Calculated properties

AlSn2Se5F (C2/m); r²SCAN+rVV10; conventional cell volume (Z = 8) 1705 Å³; volume per atom 23.68 Å³
Pb<sub>2</sub>Nb<sub>2</sub>O<sub>3</sub>(SeO<sub>3</sub>)<sub>4</sub> (#15); GGA-PBE; cell volume V 1525 Å³; number of formula units Z 4
orthorhombic GeS (Pnma); rev-vdW-DF2; cell volume 166.5 Å³; number of formula units Z 4; volume per atom 20.81 Å³
MoO<sub>2</sub>F<sub>2</sub> (molybdenum dioxydifluoride) (#26); r²SCAN+rVV10; conventional cell volume (10 atoms) 196.1 Å³
Fe<sub>4</sub>CoPd<sub>3</sub> (#229); r²SCAN; cell volume (16 atoms) 215.2 Å³; volume per atom 13.45 Å³
Nb<sub>3</sub>V<sub>2</sub>N<sub>5</sub> (#139); GGA-PBEsol; unit cell volume (20 atoms) 195.8 Å³; volume per atom 9.790 Å³
Bi2TeS (R3m); PET-OMat-S (machine-learned potential); unit cell volume (hexagonal axes, 12 atoms) 349.0 Å³
Ti<sub>2</sub>NbSb (#123); N12; conventional cell volume 69.65 Å³; number of formula units Z 1; volume per atom 17.41 Å³
Zr<sub>2</sub>Si (dizirconium silicide) (#139); SevenNet-l3i5 (machine-learned potential); unit cell volume (Z = 4) 239.6 Å³
CrReO<sub>4</sub> (#12); r²SCAN+rVV10; volume of the conventional unit cell 243.6 Å³; number of formula units Z 4
SrAg<sub>3</sub>Se<sub>3</sub> (#148); r²SCAN+rVV10; unit cell volume (hexagonal axes) 1050 Å³; number of atoms in the cell 42; volume per atom 24.99 Å³
Yb(OH)<sub>2</sub>Cl (#11); r²SCAN+rVV10; unit cell volume 135.6 Å³; number of atoms in the cell 12
OsPb<sub>2</sub>H<sub>6</sub> (#225); r²SCAN+rVV10; cell volume (36 atoms) 423.7 Å³
Fe<sub>2</sub>IrGe (#216); r²SCAN; cell volume V 206.9 Å³; number of atoms in the cell 16
heazlewoodite (trinickel disulphide); revPBE+D3 (remark: D3 may have made this false); conventional cell volume (hexagonal axes) 192.4 Å³; number of atoms in the cell 15
ZnAlSbTe (R3m); r²SCAN; unit-cell volume (hexagonal axes) 348.6 Å³; number of formula units Z 3